Computed values

| crystal | symmetry | theory | result |
|---|---|---|---|
| Ta₂V₃Ni | R3̄m, rhombohedral | DFT (PBEsol) | volume of the unit cell (hexagonal axes) 253.5 Å³; number of formula units Z 3 |
| Rh5AuC4 | P-3m1 | DFT (r2SCAN) | volume of the unit cell 116.8 Å³; number of formula units Z 1 |
| rutile NbO2 | P42/mnm | DFT (PBEsol) | volume of the unit cell (6 atoms) 69.51 Å³ |
| Li₄Pb₁₂SiO₁₆ | I4̄3m, cubic | DFT (r2SCAN) | volume of the unit cell (66 atoms) 1086 Å³; volume per atom 16.46 Å³ |